DFT (r2SCAN) gives Sc3MoN5 in C2/m, #12 a cell volume (Z = 8) of 820.8 Å³.
DFT (r2SCAN) gives TaGeAs in P4/nmm a unit cell volume of 101.6 Å³, a number of atoms in the cell of 6 and a volume per atom of 16.93 Å³.
DFT (PBEsol) predicts that Ba8Sb4OH2 in I4/mmm, #139 has a unit cell volume of 1004 Å³ and a number of formula units Z of 2.
DFT (PBEsol) gives YAu2Zn5 in C2/m a conventional cell volume of 276.1 Å³ and a number of atoms in the cell of 16.
DFT (r2SCAN) gives Ca3In in Fm-3m, #225 a cell volume V of 521.6 Å³ and a number of formula units Z of 4.
DFT (r2SCAN) predicts that Sc6Bi2PS3 in C2/m, #12 has a conventional cell volume (24 atoms) of 502.3 Å³.
DFT (PBEsol) predicts that CoRu3Si8 in Pm-3m, #221 has a volume of the conventional unit cell of 170.8 Å³ and a number of formula units Z of 1.
PET-OMAD-S (machine-learned potential) predicts that CSi3 in P3m1, #156 has a conventional cell volume of 58.00 Å³ and a number of atoms in the cell of 4.